Calculated properties

compound & space group & theory & remark & result \\
\hline
Sb$_2$TeS$_2$ & C2/m & r2SCAN+rVV10 & - & total magnetic moment per formula unit 0.00 μB \\
MoO2 & P63/mmc & r2SCAN+rVV10 & - & net magnetic moment 0.00 μB/formula unit \\
Ga$_2$SiTe & P-4m2 & DFT-HSE06 & - & total spin moment 0.00 μB per formula unit \\
V2Pt3SSe9 & P3m1 & PBE+D3(BJ) & another spin order may be lower & total magnetization per formula unit 2.49 Bohr magnetons \\
AgCuMn$_2$O$_4$ & P-6m2 & SCAN+rVV10 & not the ground state & total magnetization per formula unit 8.0 Bohr magnetons \\
YFeO$_3$ & Imma & DFT-HSE06 & another spin order may be lower & magnetic moment 5.00 μB/formula unit \\
KTiBr3 & P63/mmc & r2SCAN+rVV10 & - & net magnetic moment 0.00 μB/formula unit \\
PbZrO$_4$ & I4$_1$/a & DFT-r2SCAN & - & total magnetic moment per formula unit 0.00 μB \\